Calculated properties

| Formula | Symmetry | Method | Result |
|---|---|---|---|
| potassium pentafluorobismuthate(III) | Pnma, #62 | DFT (r2SCAN) | Fröhlich α (electrons) 6.10; dimensionless Fröhlich hole–phonon coupling constant 14.4; effective longitudinal optical phonon frequency 43 meV |
| CaMgGe2O6 | C2/c | DFT (r2SCAN) | Fröhlich α (electrons) 1.85; electron polaron binding energy 129 meV; electron polaron effective mass 0.58 m_e; dimensionless Fröhlich hole–phonon coupling constant 5.55; effective longitudinal optical phonon frequency 68 meV |
| β-Zn2P2O7 | C2/m | DFT (r2SCAN) | Fröhlich α (electrons) 2.90; electron polaron binding energy 158 meV; electron polaron effective mass 0.78 m_e; dimensionless Fröhlich hole–phonon coupling constant 5.69; effective longitudinal optical phonon frequency 52 meV |
| RbCuO2 | Cmcm, #63 | DFT (r2SCAN) | Fröhlich α (electrons) 4.56; electron polaron binding energy 139 meV; dimensionless Fröhlich hole–phonon coupling constant 6.45; effective longitudinal optical phonon frequency 30 meV |
| Ba3ZnTiWO9 | P6_3mc, #186 | DFT (r2SCAN) | Fröhlich α (electrons) 3.68; electron polaron binding energy 221 meV; electron polaron effective mass 3.5 m_e; dimensionless Fröhlich hole–phonon coupling constant 5.19; polaron binding energy Ep (holes) 320 meV; h⁺ polaron eff. mass 15 m_e |
| In4P6N12S | Cm, #8 | DFT (r2SCAN) | Fröhlich α (electrons) 2.16; electron polaron binding energy 123 meV; electron polaron effective mass 2.0 m_e; dimensionless Fröhlich hole–phonon coupling constant 2.40; polaron binding energy Ep (holes) 138 meV; h⁺ polaron eff. mass 2.6 m_e |
| defect chalcopyrite cadmium aluminum selenide | - | r2SCAN+rVV10 and r2SCAN | Fröhlich α (electrons) 0.602; electron polaron binding energy 19 meV; electron polaron effective mass 0.24 m_e; effective longitudinal optical phonon frequency 31 meV |
| ordered Cd0.2Zn0.8Te | P3m1, #156 | r2SCAN+rVV10 and r2SCAN | Fröhlich α (electrons) 0.262; electron polaron binding energy 6.4 meV; electron polaron effective mass 0.12 m_e |
| novgorodovaite (Ca2(C2O4)Cl2·2H2O) | - | DFT (r2SCAN) | Fröhlich α (electrons) 7.61; effective longitudinal optical phonon frequency 49 meV |
| alpha-platinic oxide | P-3m1, #164 | r2SCAN+rVV10 and r2SCAN | Fröhlich α (electrons) 0.350; electron polaron binding energy 28 meV; electron polaron effective mass 0.99 m_e; dimensionless Fröhlich hole–phonon coupling constant 0.598; polaron binding energy Ep (holes) 47 meV; h⁺ polaron eff. mass 2.7 m_e |
| strontium orthogermanate | P2_1/c, #14 | DFT (r2SCAN) | Fröhlich α (electrons) 2.47; electron polaron binding energy 129 meV; electron polaron effective mass 0.67 m_e; effective longitudinal optical phonon frequency 50 meV |
| CaB3O3(OH)5·H2O | P-1 | r2SCAN+rVV10 and r2SCAN | Fröhlich α (electrons) 2.27; electron polaron binding energy 195 meV; electron polaron effective mass 0.96 m_e; effective longitudinal optical phonon frequency 83 meV |
| Sr2NdSbO6 | P2_1/c, #14 | DFT (r2SCAN) | Fröhlich α (electrons) 2.44; electron polaron binding energy 147 meV; electron polaron effective mass 0.92 m_e; dimensionless Fröhlich hole–phonon coupling constant 6.40; effective longitudinal optical phonon frequency 58 meV |
| SrLa2ZrO6 | R3 | DFT (r2SCAN) | Fröhlich α (electrons) 2.43; electron polaron binding energy 169 meV; electron polaron effective mass 1.3 m_e; dimensionless Fröhlich hole–phonon coupling constant 4.68; polaron binding energy Ep (holes) 334 meV; effective longitudinal optical phonon frequency 67 meV |
| SrAg2GeSe2S2 | C2, #5 | DFT (r2SCAN) | Fröhlich α (electrons) 1.11; electron polaron binding energy 21 meV; electron polaron effective mass 0.29 m_e; dimensionless Fröhlich hole–phonon coupling constant 1.42; polaron binding energy Ep (holes) 27 meV; h⁺ polaron eff. mass 0.52 m_e |
| C8H16Ba2O14 | P-1 | r2SCAN+rVV10 and r2SCAN | Fröhlich α (electrons) 11.6; dimensionless Fröhlich hole–phonon coupling constant 8.68; effective longitudinal optical phonon frequency 45 meV |
| In4Sn3O12 | P1, #1 | DFT (r2SCAN) | Fröhlich α (electrons) 1.22; electron polaron binding energy 69 meV; electron polaron effective mass 0.25 m_e; effective longitudinal optical phonon frequency 56 meV |
| zinc dinitrate | R-3, #148 | DFT (r2SCAN) | Fröhlich α (electrons) 10.6; dimensionless Fröhlich hole–phonon coupling constant 9.54; effective longitudinal optical phonon frequency 40 meV |
| In4SiS4 | Cc, #9 | r2SCAN+rVV10 and r2SCAN | Fröhlich α (electrons) 1.63; electron polaron binding energy 30 meV; electron polaron effective mass 1.1 m_e; dimensionless Fröhlich hole–phonon coupling constant 1.60; polaron binding energy Ep (holes) 29 meV; h⁺ polaron eff. mass 0.97 m_e |
| InSiTe3 | C2/m, #12 | r2SCAN+rVV10 and r2SCAN | Fröhlich α (electrons) 0.676; electron polaron binding energy 11 meV; electron polaron effective mass 0.52 m_e; dimensionless Fröhlich hole–phonon coupling constant 0.633; polaron binding energy Ep (holes) 11 meV; h⁺ polaron eff. mass 0.48 m_e |
| K2ZnP4O12 | Cc | DFT (r2SCAN) | Fröhlich α (electrons) 3.73; electron polaron binding energy 180 meV; electron polaron effective mass 1.2 m_e; dimensionless Fröhlich hole–phonon coupling constant 11.3; effective longitudinal optical phonon frequency 46 meV |
| La3AsO3 | C2/m, #12 | DFT (r2SCAN) | Fröhlich α (electrons) 2.15; electron polaron binding energy 93 meV; dimensionless Fröhlich hole–phonon coupling constant 2.04; polaron binding energy Ep (holes) 90 meV; h⁺ polaron eff. mass 1.1 m_e; effective longitudinal optical phonon frequency 42 meV |
| neodymium(III) phosphate | P2_1/c, #14 | DFT (r2SCAN) | Fröhlich α (electrons) 3.99; electron polaron binding energy 244 meV; electron polaron effective mass 4.0 m_e; dimensionless Fröhlich hole–phonon coupling constant 6.57; effective longitudinal optical phonon frequency 58 meV |
| Ti3Pt4Sb4 | I-42m | DFT (r2SCAN) | Fröhlich α (electrons) 0.205; electron polaron binding energy 5.6 meV; electron polaron effective mass 0.92 m_e; dimensionless Fröhlich hole–phonon coupling constant 0.204; polaron binding energy Ep (holes) 5.6 meV; effective longitudinal optical phonon frequency 27 meV |
| MgPt3O6 | Cmmm, #65 | DFT (r2SCAN) | Fröhlich α (electrons) 0.738; electron polaron binding energy 31 meV; electron polaron effective mass 2.0 m_e; dimensionless Fröhlich hole–phonon coupling constant 0.810; polaron binding energy Ep (holes) 33 meV; h⁺ polaron eff. mass 0.99 m_e |
| AgTaO3 | R3c | DFT (r2SCAN) | Fröhlich α (electrons) 1.80; electron polaron binding energy 141 meV; electron polaron effective mass 0.80 m_e; effective longitudinal optical phonon frequency 76 meV |
| Lu2O2(O2) | C2/m, #12 | DFT (r2SCAN) | Fröhlich α (electrons) 4.75; electron polaron binding energy 327 meV; electron polaron effective mass 15 m_e; dimensionless Fröhlich hole–phonon coupling constant 3.53; polaron binding energy Ep (holes) 238 meV; h⁺ polaron eff. mass 5.2 m_e |
| neodymium orthoarsenate | P2_1/c, #14 | DFT (r2SCAN) | Fröhlich α (electrons) 2.29; electron polaron binding energy 124 meV; electron polaron effective mass 0.75 m_e; dimensionless Fröhlich hole–phonon coupling constant 7.48; effective longitudinal optical phonon frequency 52 meV |
| Ba3SrSb2O9 | P-1, #2 | DFT (r2SCAN) | Fröhlich α (electrons) 3.02; electron polaron binding energy 126 meV; electron polaron effective mass 0.82 m_e; effective longitudinal optical phonon frequency 40 meV |
| AgMg2InTe4 | I-42m, #121 | r2SCAN+rVV10 and r2SCAN | Fröhlich α (electrons) 0.351; electron polaron binding energy 9.2 meV; electron polaron effective mass 0.17 m_e; dimensionless Fröhlich hole–phonon coupling constant 0.786; polaron binding energy Ep (holes) 21 meV; h⁺ polaron eff. mass 0.98 m_e |
| NaSnP | P6_3mc, #186 | r2SCAN+rVV10 and r2SCAN | Fröhlich α (electrons) 0.465; electron polaron binding energy 13 meV; electron polaron effective mass 0.33 m_e; dimensionless Fröhlich hole–phonon coupling constant 0.740; polaron binding energy Ep (holes) 22 meV; h⁺ polaron eff. mass 0.65 m_e |
| TiTe3O8 | Ia-3 | DFT (r2SCAN) | Fröhlich α (electrons) 3.96; electron polaron binding energy 246 meV; dimensionless Fröhlich hole–phonon coupling constant 8.38; effective longitudinal optical phonon frequency 59 meV |